First-principles data

With PBEsol+DMFT, we obtain for Fe2PtAl3 (P4/mmm) an electronic heat capacity coefficient γ of 19.062 mJ/(mol K²).
With PBEsol+DMFT, we obtain for TaNbC2 (I41/amd) an electronic heat capacity coefficient γ of 3.412 mJ/(mol K²).
With PBEsol+DMFT, we obtain for Pt4CoNi (P4/nmm) (+4.5% shear strain between [110] and [001]) an electronic heat capacity coefficient γ of 68.64 mJ/(mol K²).
With PBEsol+DMFT, we obtain for BiNiO3 (bismuth nickelate) (R3m) (same cell size and shape as BiFeO3) an electronic heat capacity coefficient γ of 11.445 mJ/(mol K²).
With PBEsol+DMFT, we obtain for a (10-10) surface slab of HfRhAs (roughly 11 angstroms thick, using the ordered phase's crystallographic axes) an electronic heat capacity coefficient γ of 5.643 mJ/(mol K²).
Calculations on Ti2V2CN3 (Cmmm) (uniaxial strain ε = +1.2% along [001]) with PBEsol+DMFT yield an electronic heat capacity coefficient γ of 14.464 mJ/(mol K²).
Calculations on CdIrRhAl (F-43m) with PBEsol+DMFT yield an electronic heat capacity coefficient γ of 3.032 mJ/(mol K²).
Calculations on the (0001) Ti4Ir2Co surface (R-3m) (film thickness 13.8 Å) with PBEsol+DMFT yield an electronic heat capacity coefficient γ of 25.956 mJ/(mol K²).
Calculations on Ca3PtPd8 (R-3m) with PBEsol+DMFT yield an electronic heat capacity coefficient γ of 24.56 mJ/(mol K²).
Calculations on TaRuVN3 (P3) with PBEsol+DMFT yield an electronic heat capacity coefficient γ of 6.888 mJ/(mol K²).
With PBEsol+DMFT, we obtain for NbSi4C5 (I-4m2) an electronic heat capacity coefficient γ of 6.17 mJ/(mol K²).
With PBEsol+DMFT, we obtain for Cu9Se8 (Fm-3m) an electronic heat capacity coefficient γ of 31.45 mJ/(mol K²).
With PBEsol+DMFT, we obtain for V3ZnN2 (P6_3/mmc) an electronic heat capacity coefficient γ of 11.964 mJ/(mol K²).
Calculations on VWS2Te2 (P3m1) with PBEsol+DMFT yield an electronic heat capacity coefficient γ of 25.014 mJ/(mol K²).
Calculations on TaV2Si6 (C222) with PBEsol+DMFT yield an electronic heat capacity coefficient γ of 14.643 mJ/(mol K²).
With PBEsol+DMFT, we obtain for CuNi4In (P-6m2) an electronic heat capacity coefficient γ of 12.186 mJ/(mol K²).